DFT results

| Formula | Space group | Theory | Result |
|---|---|---|---|
| Sc<sub>2</sub>ZrNi<sub>2</sub> | P4/mbm, tetragonal | r2SCAN meta-GGA | Sc 3d partial density of states at the Fermi level per eV per Sc atom 0.79; Zr 4d partial density of states at the Fermi level per eV per Zr atom 0.94; Ni 3d partial density of states at the Fermi level per eV per Ni atom 0.44 |
| Y<sub>2</sub>CoSi | P2<sub>1</sub>/m, monoclinic | r2SCAN meta-GGA | Y 4d partial density of states at the Fermi level per eV per Y atom 0.45; Co 3d partial density of states at the Fermi level per eV per Co atom 0.59; Si 3p partial density of states at the Fermi level per eV per Si atom 0.20 |
| A-site-ordered perovskite SrCu<sub>3</sub>Ru<sub>4</sub>O<sub>12</sub> | - | r2SCAN meta-GGA | Sr 4d partial density of states at the Fermi level per eV per Sr atom 0.042; Cu 3d partial density of states at the Fermi level per eV per Cu atom 0.075; Ru 4d partial density of states at the Fermi level per eV per Ru atom 1.01; O 2p partial density of states at the Fermi level per eV per O atom 0.14 |
| Sc6AsP3S2 | C2/m | r2SCAN meta-GGA | Sc 3d partial density of states at the Fermi level per eV per Sc atom 0.46; As 4s partial density of states at the Fermi level per eV per As atom 0.002; As 4p partial density of states at the Fermi level per eV per As atom 0.075; P 3p partial density of states at the Fermi level per eV per P atom 0.060; S 3p partial density of states at the Fermi level per eV per S atom 0.056 |
| BaPdPt<sub>2</sub>Ga<sub>4</sub> | R-3m, rhombohedral | r2SCAN meta-GGA | Ba 5d partial density of states at the Fermi level per eV per Ba atom 0.28; Pd 4d partial density of states at the Fermi level per eV per Pd atom 0.16; Pt 5d partial density of states at the Fermi level per eV per Pt atom 0.20; Ga 4s partial density of states at the Fermi level per eV per Ga atom 0.058; Ga 4p partial density of states at the Fermi level per eV per Ga atom 0.22 |
| Ru<sub>5</sub>Al<sub>4</sub>Ge | P4/mmm, tetragonal | r2SCAN meta-GGA | Ru 4d partial density of states at the Fermi level per eV per Ru atom 1.14; Al 3p partial density of states at the Fermi level per eV per Al atom 0.15; Ge 4s partial density of states at the Fermi level per eV per Ge atom 0.080; Ge 4p partial density of states at the Fermi level per eV per Ge atom 0.11 |
| CaHfCu<sub>10</sub> | Pmmm, orthorhombic | r2SCAN meta-GGA | Ca 3d partial density of states at the Fermi level per eV per Ca atom 0.40; Hf 5d partial density of states at the Fermi level per eV per Hf atom 1.67; Cu 3d partial density of states at the Fermi level per eV per Cu atom 0.16 |
| Ca<sub>2</sub>Au<sub>3</sub>InAl<sub>4</sub> | P-4m2, tetragonal | r2SCAN meta-GGA | Ca 3d partial density of states at the Fermi level per eV per Ca atom 0.43; Au 5d partial density of states at the Fermi level per eV per Au atom 0.093; In 5s partial density of states at the Fermi level per eV per In atom 0.037; In 5p partial density of states at the Fermi level per eV per In atom 0.28; Al 3p partial density of states at the Fermi level per eV per Al atom 0.48 |
| Zr<sub>4</sub>GeSi<sub>3</sub> | Pm, monoclinic | r2SCAN meta-GGA | Zr 4d partial density of states at the Fermi level per eV per Zr atom 0.33; Ge 4s partial density of states at the Fermi level per eV per Ge atom 0.005; Ge 4p partial density of states at the Fermi level per eV per Ge atom 0.054; Si 3p partial density of states at the Fermi level per eV per Si atom 0.061 |
| LaRhPdSnSb | P4/nmm, tetragonal | r2SCAN meta-GGA | Sb 5s partial density of states at the Fermi level per eV per Sb atom 0.027; Sb 5p partial density of states at the Fermi level per eV per Sb atom 0.39 |
| La<sub>4</sub>BiSb<sub>2</sub>Te | P2/m, monoclinic | r²SCAN+rVV10 | Te 5s partial density of states at the Fermi level per eV per Te atom 0.002; Te 5p partial density of states at the Fermi level per eV per Te atom 0.046 |
| Pt4AgBi | F-43m | r2SCAN meta-GGA | Pt 5d partial density of states at the Fermi level per eV per Pt atom 0.69; Ag 4d partial density of states at the Fermi level per eV per Ag atom 0.057; Bi 6s partial density of states at the Fermi level per eV per Bi atom 0.010; Bi 6p partial density of states at the Fermi level per eV per Bi atom 0.61 |
| Hf<sub>2</sub>AuSb<sub>3</sub> | P-4m2, tetragonal | r2SCAN meta-GGA | Hf 5d partial density of states at the Fermi level per eV per Hf atom 0.77; Au 5d partial density of states at the Fermi level per eV per Au atom 0.11; Sb 5s partial density of states at the Fermi level per eV per Sb atom 0.012; Sb 5p partial density of states at the Fermi level per eV per Sb atom 0.26 |
| La<sub>4</sub>AgSn<sub>8</sub> | Pmm2, orthorhombic | r2SCAN meta-GGA | La 5d partial density of states at the Fermi level per eV per La atom 0.59; La 4f partial density of states at the Fermi level per eV per La atom 0.067; Ag 4d partial density of states at the Fermi level per eV per Ag atom 0.093; Sn 5s partial density of states at the Fermi level per eV per Sn atom 0.029; Sn 5p partial density of states at the Fermi level per eV per Sn atom 0.31 |
| FeZr<sub>4</sub>Se<sub>8</sub> | C2/m, monoclinic | r2SCAN meta-GGA | Fe 3d partial density of states at the Fermi level per eV per Fe atom 0.54; Zr 4d partial density of states at the Fermi level per eV per Zr atom 0.67; Se 4p partial density of states at the Fermi level per eV per Se atom 0.083 |
| RhPdBi<sub>6</sub> | C2/m, monoclinic | r²SCAN+rVV10 | Rh 4d partial density of states at the Fermi level per eV per Rh atom 0.57; Pd 4d partial density of states at the Fermi level per eV per Pd atom 0.31; Bi 6s partial density of states at the Fermi level per eV per Bi atom 0.068; Bi 6p partial density of states at the Fermi level per eV per Bi atom 0.31 |
| MnFe<sub>6</sub>Co<sub>2</sub> | C2/m, monoclinic | r2SCAN meta-GGA | Mn 3d partial density of states at the Fermi level per eV per Mn atom 0.63; Fe 3d partial density of states at the Fermi level per eV per Fe atom 0.62; Co 3d partial density of states at the Fermi level per eV per Co atom 0.33 |
| Cs<sub>3</sub>Ag<sub>2</sub>HgCl<sub>9</sub> | P-3m1, trigonal | r²SCAN+rVV10 | Ag 4d partial density of states at the Fermi level per eV per Ag atom 0.52; Hg 5d partial density of states at the Fermi level per eV per Hg atom 0.079; Cl 3p partial density of states at the Fermi level per eV per Cl atom 0.23 |
| FeNi<sub>6</sub>Pt<sub>12</sub> | R-3, rhombohedral | r2SCAN meta-GGA | Fe 3d partial density of states at the Fermi level per eV per Fe atom 0.50; Ni 3d partial density of states at the Fermi level per eV per Ni atom 1.15; Pt 5d partial density of states at the Fermi level per eV per Pt atom 0.71 |
| YOsPO | P4/nmm, tetragonal | r2SCAN meta-GGA | Y 4d partial density of states at the Fermi level per eV per Y atom 0.058; Os 5d partial density of states at the Fermi level per eV per Os atom 0.53; P 3p partial density of states at the Fermi level per eV per P atom 0.094; O 2p partial density of states at the Fermi level per eV per O atom 0.013 |
| Ba8IrPd3 | C222 | r2SCAN meta-GGA | Ba 5d partial density of states at the Fermi level per eV per Ba atom 0.57; Ir 5d partial density of states at the Fermi level per eV per Ir atom 0.095; Pd 4d partial density of states at the Fermi level per eV per Pd atom 0.029 |
| Cu<sub>2</sub>AuCl<sub>6</sub> | C2/c, monoclinic | r²SCAN+U+rVV10 | Cu 3d partial density of states at the Fermi level per eV per Cu atom 1.45; Au 5d partial density of states at the Fermi level per eV per Au atom 0.12; Cl 3p partial density of states at the Fermi level per eV per Cl atom 0.36 |
| Y<sub>2</sub>FeRuO<sub>7</sub> | Imma, orthorhombic | r²SCAN+U | Y 4d partial density of states at the Fermi level per eV per Y atom 0.001; Fe 3d partial density of states at the Fermi level per eV per Fe atom 0.004; Ru 4d partial density of states at the Fermi level per eV per Ru atom 0.045; O 2p partial density of states at the Fermi level per eV per O atom 0.005 |
| La<sub>2</sub>NiIrGe<sub>4</sub> | Amm2, orthorhombic | r2SCAN meta-GGA | La 5d partial density of states at the Fermi level per eV per La atom 0.50; La 4f partial density of states at the Fermi level per eV per La atom 0.091; Ni 3d partial density of states at the Fermi level per eV per Ni atom 0.59; Ir 5d partial density of states at the Fermi level per eV per Ir atom 0.41; Ge 4s partial density of states at the Fermi level per eV per Ge atom 0.050; Ge 4p partial density of states at the Fermi level per eV per Ge atom 0.28 |